Computed values

With r2SCAN, we obtain for the (010) surface of CsLuCdTe3 (Cmcm) (remark: may be polar) a surface energy γ of 0.54 J m-2. Calculations on rhombohedral F6 Rh1 Zn1 (10-11) (R-3, rhombohedral) (top layer half a plane of Zn, then F) with r2SCAN yield a surface energy γ of 0.55 J m-2. With r2SCAN+rVV10, we obtain for tetragonal La2 Pb1 S4 (100) (I-42d, tetragonal) a surface energy γ of 0.67 J m-2. With r2SCAN, we obtain for orthorhombic Ca1 Sn1 Sr1 (102) (Pnma, orthorhombic) a surface energy γ of 0.73 J m-2. Calculations on tetragonal In2 Se4 Te1 (110) (I4/m, tetragonal) with r2SCAN+rVV10 yield a surface energy γ of 0.36 J m-2. Calculations on tetragonal cadmium polonide (301) (P42/mnm, tetragonal) with r2SCAN yield a surface energy γ of 0.16 J m-2. With r2SCAN+rVV10, we obtain for the (10-11) surface of SrCd2Sb2 (P-3m1) (ending in Cd over Sb) a surface energy γ of 0.47 J m-2. Calculations on trigonal O6 Pd2 Zr1 (11-20) (P-31m, trigonal) (t_film = 5.1 Å) with SevenNet-l3i5 (machine-learned potential) yield a surface energy γ of 1.06 J m-2. Calculations on the (001) surface of SnGe3 (P-4m2) with r2SCAN yield a surface energy γ of 0.92 J m-2. With r2SCAN+rVV10, we obtain for tetragonal Te2 Y1 (211) (P4/nmm, tetragonal) a surface energy γ of 0.53 J m-2. Calculations on tetragonal Ag1 Cu5 Pt4 (101) (P4/mmm, tetragonal) (t_film = 8.1 Å) with r2SCAN yield a surface energy γ of 1.87 J m-2. Calculations on the (111) surface of Pd7In (Fm-3m) with LDA yield a surface energy γ of 1.70 J m-2. Calculations on orthorhombic Cd1 Cu2 S1 Se3 Si1 (010) (Pmn21, orthorhombic) with r2SCAN+rVV10 yield a surface energy γ of 0.33 J m-2. With r2SCAN, we obtain for hexagonal As1 Pt1 Y1 (10-14) (P63/mmc, hexagonal) (top layer PtAs, then PtAs and 4 Y) a surface energy γ of 1.10 J m-2. With r2SCAN, we obtain for the (11-1) surface of In3AlN4 (Cm) a surface energy γ of 1.51 J m-2. With r2SCAN, we obtain for tetragonal K2 Sn1 Te5 (110) (I4/mcm, tetragonal) a surface energy γ of 0.20 J m-2. With r2SCAN, we obtain for monoclinic Ca2 O5 W1 (20-1) (C2, monoclinic) (top layer Ca, then O) a surface energy γ of 0.83 J m-2. Calculations on orthorhombic Co1 Ni2 V1 (041) (Cmcm, orthorhombic) with r2SCAN yield a surface energy γ of 2.78 J m-2. With r2SCAN, we obtain for orthorhombic B2 Co1 Fe2 (101) (Cmmm, orthorhombic) a surface energy γ of 2.28 J m-2. Calculations on tetragonal O10 Sr4 Zr3 (101) (I4/mmm, tetragonal) with r2SCAN (remark: perhaps lowered by a distortion) yield a surface energy γ of 1.05 J m-2. With optPBE-vdW, we obtain for the (110) surface of K2LiInAs2 (Cmce) (9.9 Å film) (remark: doubtful: it includes the strain energy of another functional's geometry) a surface energy γ of 0.54 J m-2. Calculations on monoclinic Cu2 Sn2 Sr1 (20-1) (C2/m, monoclinic) with r2SCAN+rVV10 yield a surface energy γ of 1.07 J m-2. Calculations on the (001) surface of orthorhombic CsPbBr3 (Pnma) (ending in 2 Br over Br) with r2SCAN+rVV10 yield a surface energy γ of 0.22 J m-2. Calculations on the (11-20) surface of YIrZn (P-62m) with r2SCAN yield a surface energy γ of 1.43 J m-2. With r2SCAN, we obtain for orthorhombic Ba4 In6 O13 (010) (Iba2, orthorhombic) (top layer InO, then O) a surface energy γ of 1.11 J m-2. Calculations on tetragonal Au1 Fe1 Pd2 (213) (I4/mmm, tetragonal) with r2SCAN yield a surface energy γ of 1.61 J m-2. Calculations on the (112) surface of BeSeO4 (I-4) with r2SCAN yield a surface energy γ of 0.57 J m-2. With r2SCAN+rVV10, we obtain for trigonal Mg2 N2 Sr1 (10-11) (P-3m1, trigonal) a surface energy γ of 0.98 J m-2. Calculations on orthorhombic In9 Nd11 Ni4 (100) (Cmmm, orthorhombic) (spin-unpolarized) with r2SCAN yield a surface energy γ of 1.14 J m-2. Calculations on trigonal Fe1 Ge1 Mn1 (01-12) (P-3m1, trigonal) with r2SCAN yield a surface energy γ of 1.34 J m-2. With r2SCAN, we obtain for the (11-20) surface of NiCuSb2 (P-3m1) (no spin) a surface energy γ of 0.85 J m-2. Calculations on triclinic B3 S10 Tl3 (011) (P-1, triclinic) (top layer Tl, then Tl and TlS2) with r2SCAN yield a surface energy γ of 0.09 J m-2.